Simulation summary

1. Ga₂Se₃ in I4₁md: r2SCAN and r2SCAN+rVV10 (remark: signs depend on the cell's orientation) Pockels coefficient r33 -1.63 pm/V, Pockels coefficient r13 0.31 pm/V, Pockels coefficient r51 -0.21 pm/V
2. In₂TeO₆ in P321: r2SCAN meta-GGA (remark: signs depend on the cell's orientation) Pockels coefficient r41 -0.45 pm/V, Pockels coefficient r11 0.14 pm/V
3. NdP₃O₉·3H₂O in P6̄: r2SCAN meta-GGA (remark: signs depend on the cell's orientation) Pockels coefficient r22 0.77 pm/V, Pockels coefficient r11 0.41 pm/V
4. BiO(NO₃) in Aem2: r2SCAN and r2SCAN+rVV10 (remark: signs depend on the cell's orientation) Pockels coefficient r42 12.0 pm/V, Pockels coefficient r33 11.5 pm/V, Pockels coefficient r23 7.77 pm/V, Pockels coefficient r13 -2.58 pm/V, Pockels coefficient r51 -0.12 pm/V
5. Zn2Ge2As3P in C2: r2SCAN meta-GGA (remark: signs depend on the cell's orientation) Pockels coefficient r52 -2.20 pm/V, Pockels coefficient r22 0.16 pm/V
6. Nd₄O₄Se₃ in Amm2: r2SCAN meta-GGA (remark: signs depend on the cell's orientation) Pockels coefficient r51 7.19 pm/V, Pockels coefficient r13 6.78 pm/V, Pockels coefficient r33 1.10 pm/V, Pockels coefficient r42 0.09 pm/V, Pockels coefficient r23 -0.06 pm/V
7. BaNbO₂N in P4mm: r2SCAN meta-GGA (remark: signs depend on the cell's orientation) Pockels coefficient r51 -18.0 pm/V, Pockels coefficient r13 -6.46 pm/V, Pockels coefficient r33 -4.88 pm/V
8. TaSeO5 in P1: r2SCAN meta-GGA (remark: signs depend on the cell's orientation) Pockels coefficient r22 4.26 pm/V, Pockels coefficient r53 -2.48 pm/V, Pockels coefficient r51 2.45 pm/V, Pockels coefficient r11 -2.16 pm/V, Pockels coefficient r62 -2.01 pm/V, Pockels coefficient r43 1.72 pm/V
9. ZnGaAlTe3Se in P1: r2SCAN and r2SCAN+rVV10 (remark: signs depend on the cell's orientation) Pockels coefficient r51 -0.56 pm/V, Pockels coefficient r22 0.46 pm/V, Pockels coefficient r32 0.46 pm/V, Pockels coefficient r11 0.22 pm/V, Pockels coefficient r62 0.18 pm/V, Pockels coefficient r33 0.17 pm/V
10. beta-SeO₂ in Pmc2₁: r2SCAN and r2SCAN+rVV10 (remark: signs depend on the cell's orientation) Pockels coefficient r33 9.55 pm/V, Pockels coefficient r51 9.17 pm/V, Pockels coefficient r13 3.16 pm/V, Pockels coefficient r42 1.89 pm/V, Pockels coefficient r23 -0.67 pm/V
11. Zr3Pd4Bi4 in I-42m: r2SCAN meta-GGA (remark: signs depend on the cell's orientation) Pockels coefficient r41 3.67 pm/V, Pockels coefficient r63 3.46 pm/V
12. TlZnPO₄ in P2₁: r2SCAN meta-GGA (remark: signs depend on the cell's orientation) Pockels coefficient r22 -1.91 pm/V, Pockels coefficient r43 1.30 pm/V, Pockels coefficient r32 1.15 pm/V, Pockels coefficient r41 0.61 pm/V, Pockels coefficient r12 0.57 pm/V, Pockels coefficient r52 -0.46 pm/V
13. CsHoSiS₄ in P2₁2₁2₁: r2SCAN and r2SCAN+rVV10 (remark: signs depend on the cell's orientation) Pockels coefficient r52 0.70 pm/V, Pockels coefficient r63 0.30 pm/V, Pockels coefficient r41 0.25 pm/V
14. GaAlAsP in R3m: r2SCAN meta-GGA (remark: signs depend on the cell's orientation) Pockels coefficient r22 -1.22 pm/V, Pockels coefficient r33 1.08 pm/V, Pockels coefficient r13 -1.04 pm/V, Pockels coefficient r51 -0.95 pm/V
15. Y₃CuSnS₇ in P6₃: r2SCAN meta-GGA (remark: signs depend on the cell's orientation) Pockels coefficient r33 -1.11 pm/V, Pockels coefficient r51 0.69 pm/V, Pockels coefficient r13 0.29 pm/V, Pockels coefficient r41 0.06 pm/V
16. Ag₂CdSiTeS₃ in Cm: r2SCAN meta-GGA (remark: signs depend on the cell's orientation) Pockels coefficient r51 -3.22 pm/V, Pockels coefficient r13 -2.98 pm/V, Pockels coefficient r42 1.40 pm/V, Pockels coefficient r53 -1.11 pm/V, Pockels coefficient r11 -0.90 pm/V, Pockels coefficient r31 -0.85 pm/V
17. Cu₂Ga₂SeS₃ in C2: r2SCAN meta-GGA (remark: signs depend on the cell's orientation) Pockels coefficient r61 1.14 pm/V, Pockels coefficient r22 -0.67 pm/V
18. Al₁₁O₁₅N in P1: r2SCAN meta-GGA (remark: signs depend on the cell's orientation) Pockels coefficient r42 -0.03 pm/V, Pockels coefficient r11 0.03 pm/V, Pockels coefficient r32 0.03 pm/V, Pockels coefficient r62 -0.03 pm/V, Pockels coefficient r21 -0.02 pm/V, Pockels coefficient r53 0.02 pm/V
19. BaPd(IO₃)₄ in P1: r2SCAN meta-GGA (remark: signs depend on the cell's orientation) Pockels coefficient r22 1.31 pm/V, Pockels coefficient r12 1.29 pm/V, Pockels coefficient r23 1.12 pm/V, Pockels coefficient r41 1.09 pm/V, Pockels coefficient r52 -0.41 pm/V, Pockels coefficient r13 -0.03 pm/V
20. LiCdPO₄ in Pna2₁: r2SCAN meta-GGA (remark: signs depend on the cell's orientation) Pockels coefficient r23 -1.31 pm/V, Pockels coefficient r13 -0.66 pm/V, Pockels coefficient r42 -0.30 pm/V, Pockels coefficient r33 -0.26 pm/V, Pockels coefficient r51 -0.16 pm/V
21. LiGaRh4O8 in F-43m: r2SCAN meta-GGA (remark: signs depend on the cell's orientation) Pockels coefficient r41 -0.79 pm/V
22. TlSbP₂S₆ in P2₁: r2SCAN and r2SCAN+rVV10 (remark: signs depend on the cell's orientation) Pockels coefficient r22 -9.85 pm/V, Pockels coefficient r61 -5.28 pm/V, Pockels coefficient r12 -4.43 pm/V, Pockels coefficient r52 2.83 pm/V, Pockels coefficient r41 2.45 pm/V, Pockels coefficient r63 1.95 pm/V
23. ZnGaAlSe₄ in I4̄: r2SCAN meta-GGA (remark: signs depend on the cell's orientation) Pockels coefficient r63 -2.76 pm/V, Pockels coefficient r41 -2.71 pm/V, Pockels coefficient r51 0.37 pm/V, Pockels coefficient r13 0.32 pm/V
24. FeTiTe in F-43m: r2SCAN meta-GGA (remark: signs depend on the cell's orientation) Pockels coefficient r41 1.63 pm/V